Calculated properties

Interstitial H in wurtzite-derived Mg2SbN3 in Cmc21 (in the growth that favours it most) was studied in r2SCAN with HSE06 band edges, where its formation energy with Fermi level at valence band top (charge +1) equals -0.93 eV, its formation energy with Fermi level at valence band top (charge 0) equals 1.73 eV and its formation energy with Fermi level at valence band top (charge -1) equals 4.85 eV.

Interstitial H in Ba2DySbO6 in Fm-3m (in the growth that favours it most) was studied in r2SCAN with HSE06 band edges, where its formation energy with Fermi level at valence band top (charge +1) equals -1.30 eV and its formation energy with Fermi level at valence band top (charge -1) equals 6.77 eV.

Within r2SCAN+rVV10 with HSE06 band edges, F on Se's site in Cu2MoSe4 in P-42m (in the growth that favours it most) (remark: further charges may be stable) is found to have a formation energy with Fermi level at valence band top (charge +1) of 0.92 eV and a formation energy with Fermi level at valence band top (charge -1) of 3.12 eV.

An Al-on-Si substitution in orthorhombic BaSi$_{6}$ON$_{8}$ in Imm2 (Wyckoff position 4d (0, 0.34, 0.46), growth conditions most favorable for the defect) was studied in r2SCAN with HSE06 band edges (remark: further charges may be stable), where its formation energy with Fermi level at valence band top (charge 0) equals 2.13 eV and its formation energy with Fermi level at valence band top (charge -1) equals 3.03 eV.

The Ni vacancy in half-Heusler hafnium nickel tin in F$\bar{4}$3m (optimal growth conditions for forming the defect) was studied in r2SCAN with HSE06 band edges, where its formation energy with Fermi level at valence band top (charge 0) equals 1.17 eV.

Within r2SCAN with HSE06 band edges, a Ba-on-K substitution in β-potassium carbonate (4e (0, 0.33, 0.25), under optimal growth conditions for forming this defect) (remark: further charges may be stable) is found to have a formation energy with Fermi level at valence band top (charge +1) of -3.08 eV and a formation energy with Fermi level at valence band top (charge -1) of 7.31 eV.

Within r2SCAN with HSE06 band edges, a native Cu interstitial in delafossite CuRhO$_{2}$ (optimal growth conditions for forming the defect) is found to have a formation energy with Fermi level at valence band top (charge +1) of 1.11 eV and a formation energy with Fermi level at valence band top (charge 0) of 3.31 eV.

Within r2SCAN+rVV10 with HSE06 band edges, the Au vacancy in triclinic K$_{2}$Au$_{2}$SnS$_{4}$ in P$\bar{1}$ (2i, frac. coords. 0.47 0.28 0.18, growth conditions minimizing the defect's E$_{form}$) is found to have a formation energy with Fermi level at valence band top (charge +1) of 0.18 eV and a formation energy with Fermi level at valence band top (charge -1) of 1.86 eV.

Within r2SCAN with HSE06 band edges, a S-on-P substitution in tetragonal BaGe$_{2}$P$_{2}$ in P4$_{2}$mc (optimal growth conditions for forming the defect) is found to have a formation energy with Fermi level at valence band top (charge +1) of 0.63 eV and a formation energy with Fermi level at valence band top (charge 0) of 1.87 eV.

A Na-on-Ba substitution in orthorhombic barium carbonate (BaCO$_{3}$) in Pmmn (optimal growth conditions for forming the defect) was studied in r2SCAN with HSE06 band edges (remark: further charges may be stable), where its formation energy with Fermi level at valence band top (charge -1) equals 2.35 eV.

Cl on S's site in Cu2MoS4 in P-42m (in the growth that favours it most) was studied in r2SCAN+rVV10 with HSE06 band edges, where its formation energy with Fermi level at valence band top (charge +1) equals 0.18 eV, its formation energy with Fermi level at valence band top (charge 0) equals 1.20 eV and its formation energy with Fermi level at valence band top (charge -1) equals 3.22 eV.

A native Te interstitial in tetragonal Li$_{8}$N$_{2}$Te in I4$_{1}$md (optimal growth conditions for forming the defect) was studied in r2SCAN with HSE06 band edges (remark: further charges may be stable), where its formation energy with Fermi level at valence band top (charge -1) equals 7.99 eV and its formation energy with Fermi level at valence band top (charge -2) equals 10.34 eV.

A S-on-O substitution in hexagonal Sn$_{5}$W$_{8}$O$_{22}$ in P6$_{3}$/m (2a site (0, 0, 0.25), most favorable growth conditions for the defect) was studied in r2SCAN with HSE06 band edges, where its formation energy with Fermi level at valence band top (charge 0) equals 1.23 eV.

La on the Sr site in orthorhombic Sr$_{2}$LaGaO$_{5}$ in Fmmm (Wyckoff site 8g, x = 0.17, y = 0, z = 0, growth conditions minimizing the defect's E$_{form}$) was studied in r2SCAN with HSE06 band edges (remark: further charges may be stable), where its formation energy with Fermi level at valence band top (charge +1) equals -2.69 eV.

A C-on-O substitution in tetragonal Ag$_{3}$BiO$_{3}$ in I4$_{1}$ (8b site (0.04, 0.91, 0.66), in equilibrium with the compound's decomposition products) was studied in r2SCAN with HSE06 band edges, where its formation energy with Fermi level at valence band top (charge +2) equals 6.49 eV, its formation energy with Fermi level at valence band top (charge +1) equals 7.34 eV, its formation energy with Fermi level at valence band top (charge -1) equals 10.51 eV and its formation energy with Fermi level at valence band top (charge -2) equals 11.98 eV.

A F-on-Se substitution in tetragonal AgCu$_{2}$TaSe$_{4}$ in P$\bar{4}$2m (optimal growth conditions for forming the defect) was studied in r2SCAN+rVV10 with HSE06 band edges, where its formation energy with Fermi level at valence band top (charge +1) equals 1.43 eV, its formation energy with Fermi level at valence band top (charge 0) equals 2.89 eV and its formation energy with Fermi level at valence band top (charge -1) equals 4.50 eV.

An Al-on-Zr substitution in cubic lanthanum zirconate (La$_{2}$Zr$_{2}$O$_{7}$) in Fd$\bar{3}$m (optimal growth conditions for forming the defect) was studied in r2SCAN with HSE06 band edges, where its formation energy with Fermi level at valence band top (charge +3) equals -1.02 eV and its formation energy with Fermi level at valence band top (charge -1) equals 3.75 eV.

N on Se's site in GaPSeS3 in P1 (in the growth that favours it most) was studied in r2SCAN with HSE06 band edges (remark: further charges may be stable), where its formation energy with Fermi level at valence band top (charge +1) equals 2.80 eV, its formation energy with Fermi level at valence band top (charge 0) equals 2.57 eV and its formation energy with Fermi level at valence band top (charge -1) equals 3.40 eV.

Within r2SCAN with HSE06 band edges, a Cl-on-O substitution in triclinic In$_{2}$O(PO$_{4}$) in P$\bar{1}$ (2i, frac. coords. 0.26 0.99 0.04, growth conditions minimizing the defect's E$_{form}$) (remark: further charges may be stable) is found to have a formation energy with Fermi level at valence band top (charge +1) of -0.73 eV.

The Ti vacancy in orthorhombic Ba$_{4}$PtTi$_{2}$O$_{10}$ in Cmce (optimal growth conditions for forming the defect) was studied in r2SCAN with HSE06 band edges, where its formation energy with Fermi level at valence band top (charge +1) equals 2.99 eV, its formation energy with Fermi level at valence band top (charge -1) equals 4.67 eV and its formation energy with Fermi level at valence band top (charge -3) equals 7.47 eV.

Within r2SCAN+rVV10 with HSE06 band edges, the Al vacancy in orthorhombic Ca$_{5}$Al$_{2}$Sb$_{6}$ in Pbam (optimal growth conditions for forming the defect) is found to have a formation energy with Fermi level at valence band top (charge +1) of 0.51 eV, a formation energy with Fermi level at valence band top (charge 0) of 1.07 eV and a formation energy with Fermi level at valence band top (charge -1) of 1.69 eV.

A Li-on-Mg substitution in rhombohedral barium magnesium carbonate (BaMg(CO$_{3}$)$_{2}$) in R$\bar{3}$c (optimal growth conditions for forming the defect) was studied in r2SCAN with HSE06 band edges (remark: further charges may be stable), where its formation energy with Fermi level at valence band top (charge 0) equals 1.12 eV and its formation energy with Fermi level at valence band top (charge -1) equals 2.44 eV.

Within r2SCAN with HSE06 band edges, Se vacancy in Cu3GaAl2Se6 in C2 (site 4c at 0.08 0.12 0.17, in the growth that favours it most) is found to have a formation energy with Fermi level at valence band top (charge +2) of 1.50 eV, a formation energy with Fermi level at valence band top (charge +1) of 2.57 eV, a formation energy with Fermi level at valence band top (charge 0) of 2.20 eV, a formation energy with Fermi level at valence band top (charge -1) of 3.58 eV and a formation energy with Fermi level at valence band top (charge -2) of 5.35 eV.

The C vacancy in 15R-silicon carbide in R3m (3a site (0, 0, 0.32), most favorable growth conditions for the defect) was studied in r2SCAN with HSE06 band edges, where its formation energy with Fermi level at valence band top (charge +2) equals 0.72 eV, its formation energy with Fermi level at valence band top (charge +1) equals 2.39 eV, its formation energy with Fermi level at valence band top (charge 0) equals 4.29 eV, its formation energy with Fermi level at valence band top (charge -1) equals 7.14 eV and its formation energy with Fermi level at valence band top (charge -2) equals 10.08 eV.

A F-on-O substitution in monoclinic BaAlNbO$_{5}$ in C2/c (8f position, fractional coordinates 0.2, 0.43, 0.9, synthesis conditions most favouring the defect) was studied in r2SCAN with HSE06 band edges (remark: further charges may be stable), where its formation energy with Fermi level at valence band top (charge +1) equals -3.26 eV and its formation energy with Fermi level at valence band top (charge 0) equals 0.50 eV.

A P-on-S substitution in alpha-lanthanum sulfide (4c position, (x, y, z) = (0.15, 0.25, 0.78), growth chemical potentials minimizing the defect's E$_{form}$) was studied in r2SCAN+rVV10 with HSE06 band edges (remark: further charges may be stable), where its formation energy with Fermi level at valence band top (charge +3) equals -1.09 eV, its formation energy with Fermi level at valence band top (charge +2) equals -0.38 eV, its formation energy with Fermi level at valence band top (charge +1) equals -0.13 eV and its formation energy with Fermi level at valence band top (charge -1) equals 2.45 eV.

Within r2SCAN+rVV10 with HSE06 band edges, V on Hg's site in HgBeTe2 in I-42d (in the growth that favours it most) (remark: further charges may be stable) is found to have a formation energy with Fermi level at valence band top (charge +1) of 0.53 eV, a formation energy with Fermi level at valence band top (charge 0) of 1.09 eV, a formation energy with Fermi level at valence band top (charge -1) of 2.87 eV and a formation energy with Fermi level at valence band top (charge -2) of 5.20 eV.

The La vacancy in orthorhombic LaOS in Cmce (optimal growth conditions for forming the defect) was studied in r2SCAN with HSE06 band edges (remark: further charges may be stable), where its formation energy with Fermi level at valence band top (charge -3) equals 4.72 eV.

A P-on-S substitution in 2H-tungsten disulfide in P6$_{3}$/mmc (optimal growth conditions for forming the defect) was studied in r2SCAN+rVV10 with HSE06 band edges, where its formation energy with Fermi level at valence band top (charge 0) equals 1.19 eV and its formation energy with Fermi level at valence band top (charge -1) equals 1.28 eV.

A N-on-O substitution in tetragonal double perovskite barium yttrium tantalate (4e (0, 0, 0.26), under optimal growth conditions for forming this defect) was studied in r2SCAN with HSE06 band edges, where its formation energy with Fermi level at valence band top (charge +2) equals -1.28 eV, its formation energy with Fermi level at valence band top (charge 0) equals 1.93 eV and its formation energy with Fermi level at valence band top (charge -1) equals 3.92 eV.

Interstitial H in AlTaO4 in C2/m (in the growth that favours it most) was studied in r2SCAN with HSE06 band edges, where its formation energy with Fermi level at valence band top (charge +1) equals -2.41 eV and its formation energy with Fermi level at valence band top (charge -1) equals 6.36 eV.

Within r2SCAN with HSE06 band edges, Sb vacancy in BiSnSbO6 in P-31c (in the growth that favours it most) is found to have a formation energy with Fermi level at valence band top (charge -5) of 13.85 eV.